Zr<sub>5</sub>RuCo<sub>4</sub>(110) in P4/mmm, tetragonal, 9.0 Å thick film
functional: r2SCAN+rVV10
electron work function: 4.07 eV

Nb<sub>4</sub>N<sub>5</sub>(110) in I4/m, tetragonal, terminated by NbN over NbN
functional: r2SCAN meta-GGA
electron work function: 2.98 eV

Zr<sub>2</sub>VFe<sub>3</sub>(10-11) in R-3m, rhombohedral, terminated by Zr over Fe
functional: r2SCAN meta-GGA
electron work function: 3.61 eV

LaCu2Ge2 in I4/mmm, (103) surface
functional: r2SCAN meta-GGA
electron work function: 3.89 eV

LaYMn<sub>4</sub>Ge<sub>4</sub>(001) in P4/mmm, tetragonal, terminated by half a layer of La over Ge
functional: r2SCAN meta-GGA
electron work function: 2.44 eV

Ir<sub>6</sub>Sn<sub>5</sub>B<sub>2</sub>(11-20) in P-62m, hexagonal, terminated by half a layer of Sn over Sn<sub>2</sub>B<sub>2</sub>
functional: r2SCAN meta-GGA
electron work function: 4.63 eV

Cu<sub>3</sub>Al<sub>4</sub>Si<sub>4</sub>(100) in Ibam, orthorhombic
functional: DFT (PBEsol)
electron work function: 4.25 eV

Mn<sub>2</sub>Ni<sub>3</sub>Pt<sub>3</sub>(001) in Pmmm, orthorhombic, terminated by MnPt over 2 Ni
functional: r2SCAN meta-GGA
electron work function: 4.86 eV

Cu<sub>3</sub>Cr<sub>8</sub>SnS<sub>16</sub>(10-11) in R3m, rhombohedral, terminated by S (out of 3 S) over S, Cu and 2 Cr
functional: r2SCAN meta-GGA
electron work function: 5.70 eV

La2YMg6 in P6/mmm, (0001) surface, ending in La2Y over 6 Mg
functional: r2SCAN meta-GGA
electron work function: 2.56 eV

Cu2AsO4 in I41/amd, (112) surface
functional: r2SCAN meta-GGA
electron work function: 5.50 eV

Ti<sub>2</sub>Ge(11-21) in P-62m, hexagonal, terminated by 2 Ge over 2 Ti
functional: r2SCAN meta-GGA
electron work function: 4.44 eV

Zr<sub>2</sub>PbC(10-12) in P6<sub>3</sub>/mmc, hexagonal
functional: r2SCAN meta-GGA
electron work function: 3.30 eV

Au<sub>6</sub>CuIn<sub>2</sub>(100) in P4<sub>2</sub>/mnm, tetragonal, 8.8 Å thick film
functional: HSE06 hybrid DFT
remark: doubtful
electron work function: 4.41 eV

TiV<sub>3</sub>C<sub>2</sub>P<sub>2</sub>(11-20) in P3m1, trigonal, 4.6 Å thick film
functional: HSEsol
electron work function: 4.54 eV

BaPd(10-12) in P6<sub>3</sub>/mmc, hexagonal
functional: r2SCAN meta-GGA
electron work function: 2.35 eV